{"formula": "Mg3Sr2", "sg": "Fdd2", "xc": "r2SCAN", "imaginary part of the dielectric constant due to interband transitions at 0.5 eV": 102, "imaginary part of the dielectric constant due to interband transitions at 0.75 eV": 48, "imaginary part of the dielectric constant due to interband transitions at 1 eV": 28, "imaginary part of the dielectric constant due to interband transitions at 1.25 eV": 17, "imaginary part of the dielectric constant due to interband transitions at 1.5 eV": 11, "imaginary part of the dielectric constant due to interband transitions at 2 eV": 5.2}
{"formula": "Li2Cs3I5", "sg": "Pnma", "xc": "HSE06", "calculated energy gap [eV]": 4.70}
{"formula": "Ti6BTe2", "sg": "P-62m", "xc": "r2SCAN", "V/N [Å3/atom]": 16.6}
{"formula": "Li2SrSnO4", "sg": "I-42m", "xc": "r2SCAN", "V_zz(Li) [×10²¹ V/m²]": 0.34, "η_Q(Li)": 0.00, "Li quadrupolar coupling magnitude [MHz]": 0.332, "highest ν_NQR(Li) [MHz]": 0.166, "V_zz(Sr) [×10²¹ V/m²]": 1.18, "η_Q(Sr)": 0.00}
{"formula": "CsBiSe2", "sg": "R3m", "xc": "HSE06", "calculated energy gap [eV]": 1.54}
{"formula": "AuAsTe", "sg": "C2/c", "case": "temperature: 300, bands: hse06, carriers: holes, doping: 19", "xc": "strained cells' levels (r2SCAN, without spin-orbit coupling)", "DP constant for holes [eV]": 1.9}
{"formula": "AlInSb2", "sg": "I-42d", "case": "holes", "xc": "HSE06+SOC", "maximum power factor per unit relaxation time (PF/τ) at 300 K [×10¹⁰ W/(m K² s)]": 5.0, "maximum power factor per unit relaxation time (PF/τ) at 600 K [×10¹⁰ W/(m K² s)]": 15, "maximum power factor per unit relaxation time (PF/τ) at 900 K [×10¹⁰ W/(m K² s)]": 30}
{"formula": "Ga2CuAgTe2Se2", "sg": "C2", "case": "N atom occupying a Se lattice site (NSe), in the growth that favours it most", "xc": "r2SCAN+rVV10 with HSE06 band edges", "defect formation energy ΔH_D,q (q = 0, E_F = E_V) [eV]": 2.56, "defect formation energy ΔH_D,q (q = -1, E_F = E_V) [eV]": 2.60}